Computed values

r2SCAN run on Ag1 Au1 Ni10 [C2/m, No. 12] (remark: doubtful) finished: volume per atom = 11.7 A^3/atom
r²SCAN shifted to the HSE06 gap run on Ca5 Ga2 P6 [Pbam, No. 55] finished: refractive index n (λ → ∞) = 3.00, optical dielectric constant = 9.01, index of refraction at 589 nm = 3.53, double refraction at long wavelengths = 0.204, birefringence (λ = 589 nm) = 0.628, direct absorption onset at α = 1 μm⁻¹ = 1.63 eV
r2SCAN run on La2Ti2O7 [P21], (100) surface, ending in TiO2 over TiO, from the bulk band edges finished: E_vac − E_VBM = 6.19 eV
r2SCAN run on As3 Ga6 P2 Sb1 [P-4m2, No. 115], +3% equibiaxial strain in (001) finished: energy relative to the unstrained structure = 14.96 meV atom⁻¹, average in-plane stress (σ_xx + σ_yy)/2 (tensile > 0) = 3.370 GPa
r2SCAN run on Ca1 La6 Rh4 [P1, No. 1] finished: ρλ along the worst axis = 44.3 ×10⁻¹⁶ Ω m²
vdW-DF3-opt2 run on Br2 Cs2 I4 Nb1 [I4/mmm, No. 139] finished: formation enthalpy = -1.43 eV atom⁻¹
r²SCAN+SOC run on D024 TiPt3 [P63/mmc], electrons (remark: The undoped crystal's own electrons and holes change the coefficient by 10 μV/K or more up to 10²¹ per cm³ at 300 K, up to 10²¹ at 600 K and up to 10²¹ at 900 K, and the second set's often at heavier doping and lower temperature too. Those values, of which some even have their sign reversed, hang on the overlap, and on giving electrons and holes the same relaxation time. HSE06 gives these bands no gap) finished: absolute Seebeck coefficient S(T = 300 K) at doping level N = 1e+18 cm⁻³ = -8 μV/K, absolute Seebeck coefficient S(T = 300 K) at doping level N = 1e+19 cm⁻³ = -8 μV/K, absolute Seebeck coefficient S(T = 300 K) at doping level N = 1e+20 cm⁻³ = -13 μV/K, absolute Seebeck coefficient S(T = 300 K) at doping level N = 1e+21 cm⁻³ = -33 μV/K
r²SCAN+U run on Fe1 In2 O4 [I4_1/amd, No. 141] finished: effective mass of electrons = 0.27 m0
r2SCAN run on interface between Eu and c-BN (110) finished: areal energy density of the interface = 2.30 J/m²
r2SCAN run on Mg6InSn2 [Immm] finished: ħω_p (intraband, unscreened) = 7.80 eV, minimum unscreened plasma energy over polarizations = 6.58 eV, lowest volume plasmon energy E_p = 12.02 eV, plasmonic FOM (−Re ε/Im ε) at 633 nm = 0.59, solar absorptivity of the opaque material = 19 %, visible light transmittance of a 10 nm film = 12 %
HSE06 run on Ir1 Na1 O4 Rb3 [C2/c, No. 15] finished: calculated electronic band gap = 2.51 eV
r2SCAN run on Co1 Cr2 Ni6 [Fmmm, No. 69] finished: average Bader charge of Cr = 0.70 e, average Bader charge of Co = -0.02 e, average Bader charge of Ni = -0.23 e
r2SCAN run on FePt5 [Amm2] finished: free-carrier plasma frequency = 5.64 eV, √⟨v_F²⟩ = 4.70 ×10⁵ m/s, ρ·λ = 8.34 ×10⁻¹⁶ Ω m², ω_p,min = 4.40 eV, ω_p,max = 7.20 eV, ρλ product along the best axis = 5.06 ×10⁻¹⁶ Ω m²
r2SCAN run on Ga2 Rh2 Y1 [P4/nmm, No. 129] finished: zz component of the Y electric-field-gradient tensor in its principal axis system = 0.48 ×10²¹ V/m², asymmetry parameter of the electric field gradient at Y = 0.00
r2SCAN run on CuIr7O17 [P-1] finished: largest local moment = 0.62 μB, saturation magnetisation μ_0M_s = 0.00 T, absolute value of the spin polarization at E_F = 5 %
r2SCAN run on Ni2 Pt1 Zn3 Zr3 [P-62m, No. 189] finished: Bader volume averaged over Zr sites = 14.3 Å³, Bader volume averaged over Ni sites = 18.0 Å³, Bader volume averaged over Pt sites = 21.9 Å³, Bader volume averaged over Zn sites = 14.8 Å³
HSE03 run on VRe [Imma] finished: DOS within ~0.2 eV of E_F = 0.395 states/eV per atom, ⟨v_F⟩ = 6.598 10⁵ m/s, polycrystalline shear modulus in the Voigt-Reuss-Hill approximation = 163.2 GPa, E_Hill = 417.2 GPa, ν_H = 0.279, longitudinal sound velocity v_l (polycrystalline) = 6.078 km/s
r2SCAN run on Ca1 Pd1 Pt2 [R-3m, No. 166] finished: reflectance (λ = 450 nm) = 56 %, reflectance (λ = 550 nm) = 65 %, reflectance (λ = 633 nm) = 65 %, reflectance (λ = 650 nm) = 65 %
r2SCAN run on Al3 Ba1 Fe1 [Pm-3m, No. 221] finished: average Bader charge of Ba = 0.94 e, average Bader charge of Fe = -3.56 e, average Bader charge of Al = 0.87 e
r²SCAN+D4 run on zirconium tritelluride (ZrTe3) [C2/m, No. 12], (100) surface plane finished: surface energy γ = 0.13 J/m²
r2SCAN run on In4 Mg1 Sn3 [Immm, No. 71] finished: ε_2^inter(0.5 eV) = 165, ε_2^inter(0.75 eV) = 95, ε_2^inter(1 eV) = 67, ε_2^inter(1.25 eV) = 49, ε_2^inter(1.5 eV) = 36, ε_2^inter(2 eV) = 19
r2SCAN run on Re5 W1 Zr3 [R-3, No. 148], (11-20) surface plane finished: vacuum work function = 3.87 eV
r²SCAN+rVV10 and PBEsol+U run on Bi4 Mn1 S7 [C2/m, No. 12] finished: highest infrared-active longitudinal optical mode frequency = 309 cm-1
r²SCAN+U run on Ba4 C1 Ca1 Cu2 O9 [Amm2, No. 38] finished: zz component of the Ba electric-field-gradient tensor in its principal axis system = -7.40 ×10²¹ V/m², asymmetry parameter of the electric field gradient at Ba = 0.41, abs(C_Q) for Ba = 42.2 MHz, highest-frequency Ba NQR line = 21.7 MHz, zz component of the Ca electric-field-gradient tensor in its principal axis system = 1.59 ×10²¹ V/m², asymmetry parameter of the electric field gradient at Ca = 0.74
HISS run on UMoC2 [Pnma] finished: calculated electronic band gap = 0.00 eV
PET-OMat-S (machine-learned potential) run on Ga4PAsSb2 [P3m1] finished: volume per atom = 26.1 A^3/atom
HSE06 run on skutterudite cobalt triphosphide, geometry: r2SCAN finished: calculated electronic band gap = 0.20 eV [experiment: band gap = 0.43 eV (skutterudite, 298 K)]
r2SCAN run on Be3 Fe1 Os2 [P6_3/mmc, No. 194] finished: reflectance (λ = 450 nm) = 56 %, reflectance (λ = 550 nm) = 59 %, reflectance (λ = 633 nm) = 64 %, reflectance (λ = 650 nm) = 65 %
r2SCAN run on spinel tin nitride [Fd-3m, No. 227], temp. 600 K finished: third- to second-order force ratio F_3/F_2 in percent at classical thermal displacements = 19, four-phonon share of heat-carrying phonon scattering in per cent = 5, percentage of lattice thermal conductivity from wave-like tunnelling = 3
r2SCAN run on Co2 V1 Zn1 [P4/mmm, No. 123] finished: stiffness matrix element C11 = 280 GPa, stiffness matrix element C12 = 144 GPa, stiffness matrix element C13 = 133 GPa, stiffness matrix element C33 = 226 GPa, stiffness matrix element C44 = 125 GPa, stiffness matrix element C66 = 131 GPa
r2SCAN run on Hf3CuN [Cmcm] finished: zz component of the Cu electric-field-gradient tensor in its principal axis system = -4.85 ×10²¹ V/m², asymmetry parameter of the electric field gradient at Cu = 0.91, abs(C_Q) for Cu = 25.8 MHz, highest-frequency Cu NQR line = 14.6 MHz, zz component of the N electric-field-gradient tensor in its principal axis system = -0.29 ×10²¹ V/m², asymmetry parameter of the electric field gradient at N = 0.75
r2SCAN run on TiNb3Ge2C2 [P3m1] finished: formation enthalpy = -0.66 eV atom⁻¹